DFT results

Crystal  Symmetry  System  Method  Remark  Result
theta-aluminum oxide  -  aluminum vacancy complexed with a silicon-for-aluminum substitution  HSE06 hybrid DFT  the host may rearrange around Si_Al–v_Al(0)  binding energy (positive if they attract) (between neutral defects) 5.46 eV
diamond (carbon)  -  carbon self-interstitial complexed with a substitutional sulfur impurity  HSE06 hybrid DFT  the host may rearrange around S_C–C_i(0)  binding energy (positive if they attract) (Fermi level at mid-gap) 4.74 eV; binding energy (positive if they attract) (between neutral defects) 5.85 eV
monoclinic InGaZnO4 (IGZO)  P2/m, No. 10  tin-for-gallium substitution complexed with a gallium antisite on the zinc site, atomically ordered alloy  HSE06 hybrid DFT  -  binding energy (positive if they attract) (Fermi level at the valence band's top) -0.37 eV; binding energy (positive if they attract) (Fermi level at mid-gap) -0.37 eV; binding energy (positive if they attract) (Fermi level at the conduction band's bottom) -0.37 eV; binding energy (positive if they attract) (between neutral defects) -0.37 eV
A-lanthana  -  lanthanum vacancy complexed with a silicon-for-lanthanum substitution  HSE06 hybrid DFT  the host may rearrange around Si_La–v_La(+1); Si_La–v_La can rearrange into a lower defect; the host may rearrange around v_La(0)  binding energy (positive if they attract) (Fermi level at the host's own trapped hole's level) 0.65 eV
monoclinic hafnia  P21/c, No. 14  fluorine in an interstitial position complexed with a carbon-for-oxygen substitution  HSE06 hybrid DFT  C_O–F_i(+3) can rearrange into a lower defect; C_O–F_i can rearrange into a lower defect; F_i can rearrange into a lower defect  binding energy (positive if they attract) (C_O(+4) + F_i(-1) → C_O–F_i(+3)) 2.42 eV